Calculated properties

Within hybrid DFT (HSE06), cubic spinel CdIn<sub>2</sub>O<sub>4</sub> is found to have a unit cell volume of 776.1 Å³ and a number of formula units Z of 8.

ZnGa<sub>4</sub>ON<sub>4</sub> [R3m] was studied in DFT (r2SCAN), where its unit cell volume (hexagonal axes, 30 atoms) equals 345.3 Å³ and its volume per atom equals 11.51 Å³.

Within PET-OMat-S (machine-learned potential), SiTeO<sub>4</sub> [Cmmm] is found to have a unit cell volume of 134.7 Å³ and a number of atoms in the cell of 12.

Within DFT (r2SCAN), Y<sub>3</sub>PtAl<sub>3</sub>Sn<sub>2</sub> [P-62m] is found to have a unit cell volume of 197.2 Å³ and a number of atoms in the cell of 9.